Calculations on hcp lutetium with RPBE yield a conventional cell volume (2 atoms) of 60.88 Å³ and a volume per atom of 30.44 Å³.
With DFT-r2SCAN, we obtain for tetragonal BaBiFMg [#129] a conventional cell volume of 215.5 Å³ and a number of formula units Z of 2.
With DFT-r2SCAN, we obtain for orthorhombic Cd2F8HgSr [#47] a conventional cell volume (Z = 1) of 169.0 Å³.
With DFT (LDA), we obtain for monoclinic ordered CdS0.5Se0.5 [#8] a conventional cell volume (16 atoms) of 415.1 Å³ and a volume per atom of 25.94 Å³.
With DFT-PBE, we obtain for tetragonal Bi2Hf5Mn [#140] a conventional cell volume (Z = 4) of 705.3 Å³.
Calculations on orthorhombic Ca2O4Zr [#55] with rigid-ion Morse (force field) yield a conventional cell volume (14 atoms) of 189.3 Å³.
Calculations on monoclinic barium diselenite [#14] with DFT-r2SCAN yield a conventional cell volume (Z = 4) of 526.1 Å³.
Calculations on orthorhombic Ba3BiIr [#63] with r2SCAN+rVV10 yield a conventional cell volume of 758.6 Å³, a number of atoms in the cell of 20 and a volume per atom of 37.93 Å³.
Calculations on tetragonal Fe4Mn [#139] with DFT-PBEsol yield a conventional cell volume of 107.7 Å³, a number of formula units Z of 2 and a volume per atom of 10.77 Å³.
With r2SCAN+U, we obtain for tetragonal Cs2F13Tl2V3 [#123] a conventional cell volume (20 atoms) of 348.0 Å³ and a volume per atom of 17.40 Å³.
With SevenNet-l3i5 (machine-learned potential), we obtain for cubic Pb2ScTaO6 [Fm-3m] a conventional cell volume (Z = 4) of 552.4 Å³.
Calculations on rhombohedral P2STe2 [#166] with rVV10 yield a conventional cell volume (hexagonal axes, 15 atoms) of 366.3 Å³.
Calculations on tetragonal silver indium selenide with DFT (LDA) yield a conventional cell volume of 423.3 Å³ and a number of formula units Z of 4.
Calculations on triclinic LiAgSn2F10·2H2O [#1] with DFT-r2SCAN yield a conventional cell volume of 236.0 Å³, a number of atoms in the cell of 20 and a volume per atom of 11.80 Å³.
Calculations on cubic LaMn2 [#227] with PET-OMat-S (machine-learned potential) (remark: not the ground state) yield a conventional cell volume of 422.8 Å³ and a number of formula units Z of 8.
With MACE-MPA-0 (machine-learned potential), we obtain for orthorhombic GeS8V3 [#71] a conventional cell volume (24 atoms) of 433.0 Å³.
With DFT-r2SCAN, we obtain for tetragonal lithium tellurate [#91] a conventional cell volume (28 atoms) of 302.7 Å³.
Calculations on TaWSi2As2 [P4mm] with DFT-HSE06 yield a conventional cell volume (Z = 1) of 93.28 Å³.
With rev-vdW-DF2, we obtain for SnPd4Te5Se5 [P3m1] a conventional cell volume (Z = 1) of 349.5 Å³.
With DFT-PBE, we obtain for fcc silver a conventional cell volume (4 atoms) of 71.19 Å³.
With rVV10, we obtain for C28H30O2S2 [P-1] a conventional cell volume (Z = 1) of 570.0 Å³.
Calculations on cubic BLiSi [#216] with DFT-r2SCAN yield a conventional cell volume (12 atoms) of 124.4 Å³.
With N12, we obtain for trigonal LaMgNi2P2 [#164] a conventional cell volume of 91.03 Å³ and a number of formula units Z of 1.
Calculations on B2PN [P-4m2] with PET-OMAD-S (machine-learned potential) yield a conventional cell volume of 34.61 Å³ and a number of formula units Z of 1.